Simulation summary

According to PBEsol, orthorhombic indium niobate (space group P2_12_12, #18) has an energy relative to the ordered P2/c structure of 82.07 meV/atom.